First-principles data

AM05 gives tetragonal ZnIn2Te4 (zinc indium telluride) (I-4) a cell volume V (Z = 2) of 464.3 Å³.
GGA-PBEsol gives rhombohedral Cs4SnGeI12 (R-3m) a unit-cell volume (hexagonal axes) of 2246 Å³ and a number of formula units Z of 3.
SevenNet-0 (machine-learned potential) gives tetragonal Cs2IrCl2Br4 (I4/mmm) a volume of the unit cell (18 atoms) of 644.4 Å³ and a volume per atom of 35.80 Å³.
r2SCAN+rVV10 predicts that rucklidgeite (PbBi2Te4) (R-3m) has a unit cell volume (hexagonal axes) of 730.1 Å³ and a number of atoms in the cell of 21.
r2SCAN+D3(BJ) predicts that monoclinic C12H16CdN2S8 (C2/m) has a cell volume of 1057 Å³, a number of atoms in the cell of 78 and a volume per atom of 13.55 Å³.
PET-OMat-S (machine-learned potential) predicts that Re5Ni (P4/mmm) has a unit cell volume (6 atoms) of 86.37 Å³.
GGA-PBE predicts that cubic La-Rh-Bi compound LaRhBi (F-43m) has a cell volume V (12 atoms) of 327.2 Å³.
r2SCAN+rVV10 gives α-mercurous molybdate a volume of the conventional unit cell of 450.8 Å³, a number of formula units Z of 4 and a volume per atom of 16.10 Å³.
HSE gives tetragonal Ta-Cu-Ru-Rh compound Ta8CuRuRh2 (I4/mmm) a unit-cell volume of 396.4 Å³ and a number of formula units Z of 2.
CHGNet 0.3.0 (machine-learned potential) predicts that trigonal CdZn3Te4 (cadmium zinc telluride) (P3m1) has a unit-cell volume of 248.3 Å³ and a number of formula units Z of 1.
r2SCANh gives monoclinic ZnBe4(CN2)5 (C2) a conventional cell volume (40 atoms) of 400.0 Å³ and a volume per atom of 10.00 Å³.
GGA-PBEsol gives trigonal TiNbN2 (titanium niobium nitride) (P-3m1) a volume of the conventional unit cell (Z = 2) of 79.10 Å³.
MACE-MPA-0 (machine-learned potential) gives LaBiO4 (C2/c) a unit-cell volume (24 atoms) of 366.2 Å³.
GGA-PBE predicts that trigonal HfZr2N3 (hafnium zirconium nitride) (P-3m1) has a volume of the unit cell (6 atoms) of 71.90 Å³ and a volume per atom of 11.98 Å³.
r²SCAN gives orthorhombic BaAl2O4 (barium monoaluminate) (P212121) a unit cell volume of 416.9 Å³ and a number of formula units Z of 4.
r²SCAN predicts that orthorhombic Ti-Tc compound TiTc2 (Cmmm) has a volume of the unit cell (Z = 4) of 175.2 Å³ and a volume per atom of 14.60 Å³.
r²SCAN gives Ga4SbAs3 (P3m1) a cell volume of 194.3 Å³ and a number of formula units Z of 1.
GGA-PBEsol predicts that triclinic ScAl3O6 (scandium aluminum oxide) (P1) has a unit-cell volume of 137.4 Å³ and a number of formula units Z of 1.
r2SCAN+rVV10 predicts that La3BiNSe (P21/m) has a unit-cell volume (Z = 2) of 372.5 Å³ and a volume per atom of 31.04 Å³.
r²SCAN gives rhombohedral CaPdGaGe (calcium palladium gallium germanide) (R3m) a volume of the unit cell (hexagonal axes) of 251.6 Å³ and a number of formula units Z of 3.
GGA-PBEsol predicts that AlB3As4 (P-43m) has a unit cell volume of 127.2 Å³ and a number of atoms in the cell of 8.
SevenNet-0 (machine-learned potential) predicts that orthorhombic ordered PbZr0.5Ti0.5O3 (Imm2) has a volume of the conventional unit cell (20 atoms) of 280.7 Å³ and a volume per atom of 14.03 Å³.
PET-OMat-S (machine-learned potential) gives monoclinic Fe-Pd-Ni compound Fe2Pd3Ni3 (Pm) a unit cell volume (Z = 1) of 102.9 Å³.
SevenNet-0 (machine-learned potential) gives tetragonal Co-Ni-Cu compound Co2Ni3Cu (P4/mmm) a unit cell volume of 67.65 Å³, a number of atoms in the cell of 6 and a volume per atom of 11.28 Å³.
r2SCAN+rVV10 gives PtMoSe3Te (Pm) a cell volume (Z = 1) of 136.2 Å³.
HSEsol gives rhombohedral Sr-Ag-Cu-Zn compound SrAgCuZn (R3m) a cell volume (hexagonal axes, 12 atoms) of 268.7 Å³.
r2SCAN+D3(BJ) predicts that orthorhombic CuS (copper monosulfide) (Pmmn) has a unit cell volume (Z = 2) of 62.50 Å³.
r²SCAN predicts that RbMgSb (P4/nmm) has a cell volume of 204.9 Å³ and a number of atoms in the cell of 6.
r²SCAN predicts that rhombohedral Zr6TaNb2C2N7 (R-3m) has a conventional cell volume (hexagonal axes, Z = 3) of 631.8 Å³.
r²SCAN predicts that Hf3Fe2Ag (P4/mmm) has a unit-cell volume of 102.5 Å³, a number of formula units Z of 1 and a volume per atom of 17.08 Å³.
GGA-PBE gives La2PdCuSi4 (Amm2) a unit cell volume of 315.1 Å³ and a number of formula units Z of 2.
r²SCAN predicts that monoclinic In2SiTe6 (C2/c) has a unit cell volume of 1432 Å³ and a number of atoms in the cell of 36.